Q: What does HSE06 give for KCuHgF6 (P312, No. 149)?
A: The calculated band gap is 3.45 eV.

Task: estimate the r²SCAN result for Hf6CN2 (P-31m, No. 162).
Answer: lattice constant a 5.610 Å, lattice constant c 5.211 Å, density 12.99 g/cm³, mean distance to the nearest neighbour 2.261 Å and shortest distance between two atoms 2.260 Å

Q: What does r2SCAN+rVV10 with HSE06 band edges give for F-43m TiCoSb(100) on P4/nmm SnO(001)?
A: The valence offset (film less substrate) is -0.40 eV and the conduction offset (film less substrate) is 0.76 eV.

Task: estimate the r²SCAN result for Cd3Be2Se2Te3 (R3m).
Answer: hole mass (harmonic mean over directions) 0.334 m_e

Task: estimate the r2SCAN+rVV10 result for a-B0.56La0.37Si0.07O0.93N0.4 (remark: a learned potential made the glass).
Answer: harmonic heat capacity (100 K) 0.204 J/(g K), harmonic heat capacity (150 K) 0.288 J/(g K), harmonic heat capacity (200 K) 0.354 J/(g K), harmonic heat capacity (250 K) 0.409 J/(g K), harmonic heat capacity (300 K) 0.455 J/(g K) and harmonic heat capacity (400 K) 0.525 J/(g K)

Task: estimate the r2SCAN with spin–orbit coupling result for ScSnSe3 (Cmc21, No. 36) (remark: The undoped crystal's own electrons and holes change the coefficient by 10 μV/K or more up to 10²¹ per cm³ at 300 K, up to 10²¹ at 600 K and up to 10²¹ at 900 K, and the second set's often at heavier doping and lower temperature too. Those values, of which some even have their sign reversed, hang on the overlap, and on giving electrons and holes the same relaxation time. r2SCAN can close a real gap. HSE06 gives these bands no gap).
Answer: undoped Seebeck coefficient with scattering by density of states (300 K) -1 μV/K, undoped Seebeck coefficient with scattering by density of states (600 K) -2 μV/K and undoped Seebeck coefficient with scattering by density of states (900 K) -5 μV/K

Task: estimate the r2SCAN+rVV10 result for C14H14N2Na2O5 (Pc, No. 7).
Answer: bulk over shear modulus 1.95, longitudinal sound speed 4.27 km/s, transverse sound speed 2.36 km/s, mean sound speed 2.63 km/s, Debye temperature 376 K and minimum lattice thermal conductivity 1.2 W/(m K)

Q: What does r²SCAN give for La3Au2Al7 (R-3m, No. 166)?
A: The electrons per atom (filled shells, Al 3p) is 2.2 and the band centre from the Fermi level (filled shells, Al 3p) is -3.07 eV.